Calculated properties

Nb2FeC in P63/mmc | DFT-r2SCAN | transport spin polarisation P_t (negative for minority spin): 24 % | smallest principal plasma frequency: 3.07 eV | maximum directional plasma frequency ω_p,max: 3.63 eV | ρ × λ: 15.2 10⁻¹⁶ Ω m² | resistivity–mean free path product along the most favorable axis: 13.7 10⁻¹⁶ Ω m² | resistivity–mean free path product along the least favorable axis: 19.5 10⁻¹⁶ Ω m²
pašavaite (Pb₂Pd₃Te₂) | r²SCAN+rVV10 | transport spin polarisation P_t (negative for minority spin): 0.0 % | r.m.s. velocity on the Fermi surface: 6.23 10⁵ m/s | smallest principal plasma frequency: 2.78 eV | ρ × λ: 33.2 10⁻¹⁶ Ω m² | resistivity–mean free path product along the most favorable axis: 28.6 10⁻¹⁶ Ω m² | resistivity–mean free path product along the least favorable axis: 45.4 10⁻¹⁶ Ω m²
hexagonal CaTl₂ in P6₃/mmc, hexagonal | r²SCAN+rVV10 | transport spin polarisation P_t (negative for minority spin): 0.0 % | r.m.s. velocity on the Fermi surface: 5.83 10⁵ m/s | smallest principal plasma frequency: 2.43 eV | ρ × λ: 39.5 10⁻¹⁶ Ω m² | resistivity–mean free path product along the most favorable axis: 36.3 10⁻¹⁶ Ω m² | resistivity–mean free path product along the least favorable axis: 48.0 10⁻¹⁶ Ω m²
cubic InMnPd₂ in Fm3̄m, cubic | DFT-r2SCAN | transport spin polarisation P_t (negative for minority spin): 21 % | smallest principal plasma frequency: 7.35 eV | maximum directional plasma frequency ω_p,max: 7.35 eV | ρ × λ: 8.5 10⁻¹⁶ Ω m² | resistivity–mean free path product along the most favorable axis: 8.5 10⁻¹⁶ Ω m² | resistivity–mean free path product along the least favorable axis: 8.5 10⁻¹⁶ Ω m²
SrNi2Ge in P63/mmc | r²SCAN+rVV10 | transport spin polarisation P_t (negative for minority spin): 0.0 % | r.m.s. velocity on the Fermi surface: 6.10 10⁵ m/s | smallest principal plasma frequency: 1.58 eV | ρ × λ: 11.1 10⁻¹⁶ Ω m² | resistivity–mean free path product along the most favorable axis: 7.7 10⁻¹⁶ Ω m² | resistivity–mean free path product along the least favorable axis: 95.1 10⁻¹⁶ Ω m²
hexagonal GeRuSc in P6̄2m, hexagonal | DFT-r2SCAN | transport spin polarisation P_t (negative for minority spin): 0.0 % | smallest principal plasma frequency: 0.66 eV | maximum directional plasma frequency ω_p,max: 4.87 eV | ρ × λ: 27.4 10⁻¹⁶ Ω m² | resistivity–mean free path product along the most favorable axis: 9.5 10⁻¹⁶ Ω m² | resistivity–mean free path product along the least favorable axis: 507.6 10⁻¹⁶ Ω m²
tetragonal As₂CaNi₄ in P4₂/mnm, tetragonal | r²SCAN+rVV10 | transport spin polarisation P_t (negative for minority spin): 0.0 % | r.m.s. velocity on the Fermi surface: 2.68 10⁵ m/s | smallest principal plasma frequency: 2.92 eV | ρ × λ: 15.3 10⁻¹⁶ Ω m² | resistivity–mean free path product along the most favorable axis: 13.3 10⁻¹⁶ Ω m² | resistivity–mean free path product along the least favorable axis: 16.6 10⁻¹⁶ Ω m²
YRh2Si2 in I4/mmm | DFT-r2SCAN | transport spin polarisation P_t (negative for minority spin): 0.0 %